With r2SCAN+rVV10, we obtain for CeBi3S6 in P21/m an average Bader volume of Ce of 19.9 Å³, an average Bader volume of Bi of 22.6 Å³ and an average Bader volume of S of 28.3 Å³.
With r2SCAN, we obtain for TiTa₃Mn₄ in P4/mmm, No. 123 an average Bader volume of Ti of 9.9 Å³, an average Bader volume of Ta of 14.5 Å³ and an average Bader volume of Mn of 14.4 Å³.
Calculations on Ba₃P₂S₈ in R-3m, No. 166 with r2SCAN+rVV10 yield an average Bader volume of Ba of 26.5 Å³, an average Bader volume of P of 9.5 Å³ and an average Bader volume of S of 28.4 Å³.
With r2SCAN, we obtain for lambda-NdBO₃ an average Bader volume of Nd of 16.0 Å³, an average Bader volume of B of 1.4 Å³ and an average Bader volume of O of 13.8 Å³.
Calculations on CuAuZn₂ in I4/mmm, No. 139 with r2SCAN yield an average Bader volume of Cu of 12.5 Å³, an average Bader volume of Au of 20.0 Å³ and an average Bader volume of Zn of 11.9 Å³.
Calculations on EuGa2 in P6/mmm with r2SCAN yield an average Bader volume of Eu of 21.7 Å³ and an average Bader volume of Ga of 24.8 Å³.
Calculations on Y₄RuSe₃ in Cmmm, No. 65 with r2SCAN yield an average Bader volume of Y of 16.1 Å³, an average Bader volume of Ru of 33.4 Å³ and an average Bader volume of Se of 32.6 Å³.
With r2SCAN+rVV10, we obtain for LaYH2Cl4 in P-6m2 an average Bader volume of La of 18.8 Å³, an average Bader volume of Y of 14.0 Å³, an average Bader volume of H of 7.7 Å³ and an average Bader volume of Cl of 30.0 Å³.
With r2SCAN, we obtain for La3PdSi3 in Imm2 an average Bader volume of La of 24.3 Å³, an average Bader volume of Pd of 23.4 Å³ and an average Bader volume of Si of 25.1 Å³.
With r2SCAN+rVV10, we obtain for C11H13N2O5PZn in P21 an average Bader volume of N of 13.0 Å³, an average Bader volume of H of 5.8 Å³, an average Bader volume of Zn of 10.8 Å³, an average Bader volume of C of 9.9 Å³, an average Bader volume of P of 3.7 Å³ and an average Bader volume of O of 16.6 Å³.
With r2SCAN, we obtain for BaAg₂BS₄ in I-42m, No. 121 an average Bader volume of Ag of 20.3 Å³, an average Bader volume of Ba of 24.5 Å³, an average Bader volume of B of 3.7 Å³ and an average Bader volume of S of 24.0 Å³.
Calculations on ZrSnSe₄ in Pmn2₁, No. 31 with r2SCAN+rVV10 yield an average Bader volume of Zr of 13.4 Å³, an average Bader volume of Sn of 16.7 Å³ and an average Bader volume of Se of 32.0 Å³.
Calculations on Ca₂CuAg in Amm2, No. 38 with r2SCAN yield an average Bader volume of Ca of 16.3 Å³, an average Bader volume of Cu of 32.1 Å³ and an average Bader volume of Ag of 36.4 Å³.
With r2SCAN+rVV10, we obtain for C₁₀H₁₀N₄O₃ in C2, No. 5 an average Bader volume of C of 8.6 Å³, an average Bader volume of H of 4.9 Å³, an average Bader volume of O of 16.9 Å³ and an average Bader volume of N of 13.2 Å³.
Calculations on TaIrPd₂ in Amm2, No. 38 with r2SCAN yield an average Bader volume of Ta of 12.3 Å³, an average Bader volume of Pd of 15.2 Å³ and an average Bader volume of Ir of 17.6 Å³.
Calculations on K2AgCl2F2 in Cmce with r2SCAN yield an average Bader volume of K of 20.2 Å³, an average Bader volume of Ag of 15.1 Å³, an average Bader volume of Cl of 34.4 Å³ and an average Bader volume of F of 14.7 Å³.